Co4MgTb(1 0 0) surface (F-43m) (top layer 2 Co, then Tb) was studied in r²SCAN, where its work function Φ equals 3.92 eV. The (001) surface of AgPdRhO4 (Imma) (ending in half a plane of Ag over 2 O) was studied in r²SCAN, where its work function Φ equals 4.59 eV.